Calculated properties

crystal; space group; system; functional; remark; magnetic moment [μB per atom]; experiment
La₃Fe₂Sb₃O₁₄; R3̄m, rhombohedral; -; r2SCAN meta-GGA; -; 0.4; -
Rb₂AgPuCl₆; I4/m, tetragonal; -; r²SCAN+rVV10; -; 0.5; -
MgCoGa₂; I4/mmm, tetragonal; -; r2SCAN meta-GGA; -; 0.0; -
Ti11Pt4Zn9; Cmmm; -; r2SCAN meta-GGA; -; 0.0; -
GaGe2Si15Te2; P-3m1; -; r²SCAN+D4; -; 0.0; -
CoPd₃; Imm2, orthorhombic; -; r2SCAN meta-GGA; -; 0.8; CoPd3 (phase not stated): saturation moment per atom = 0.84 μB
DyIr₂Si₂; P4/nmm, tetragonal; -; r2SCAN meta-GGA; 4f moments left out; 0.0; -
pyrochlore yttrium iridate; -; -; r2SCAN meta-GGA; -; 0.2; -
BiCrO3; C2/c; -; r²SCAN+U; -; 0.0; saturation moment per atom = 0.01 μB (in a saturating field, approximate weak net moment of antiferromagnet, below 120 K)
Cd₄TeS₇; R3, rhombohedral; -; r²SCAN+rVV10; -; 0.0; -
YInTe₃; R3m, rhombohedral; -; r²SCAN+rVV10; -; 0.0; -
Zr₄MoC₅; R3̄m, rhombohedral; -; r2SCAN meta-GGA; -; 0.0; -
Co₂Ru₄Ni₆Cu₃; C2/m, monoclinic; uniaxial strain ∥ [010]: -2.25%; N12; -; 0.1; -
Fe3Co; C2/m; -; r2SCAN meta-GGA; -; 2.5; Fe3Co (phase not stated): saturation moment per atom = 2.5 μB (approximate peak value of Fe-Co alloys near this composition)
VRhPdZn; P4mm, tetragonal; -; r2SCAN meta-GGA; -; 0.0; -
LaCrCl₂F₄; I4/mmm, tetragonal; +2% equibiaxial strain in (001), other strain components zero; HSE06 hybrid DFT; -; 0.4; -